HSE06 hybrid DFT run on ZnCd4S3Se2 [R3m] finished: calculated band gap E_g = 1.73 eV
r2SCAN meta-GGA run on BaPF [Cmcm] finished: σ_abs/V for a small spherical nanoparticle in water at λ = 400–700 nm = 16 μm²/μm³, σ_abs/V for a small spherical nanoparticle in water at λ = 700–1350 nm = 1.7 μm²/μm³
HSE06 hybrid DFT run on La2Ni2O5 [C2/c], (011) surface, ending in O over 2 O, from the bulk band edges finished: surface ionisation energy = 5.60 eV
r2SCAN meta-GGA run on Au3Y [Fm-3m] finished: ε′(633 nm) = -16, imaginary part of the dielectric function at 633 nm = 5.9